Simulation summary

Sr<sub>2</sub>PdSn<sub>3</sub> [Cm] by HSE → volume of the unit cell (Z = 2) 331.1 Å³, volume per atom 27.59 Å³
Fr<sub>2</sub>WOCl<sub>5</sub> [I4mm] by SG4 → volume of the unit cell (18 atoms) 560.9 Å³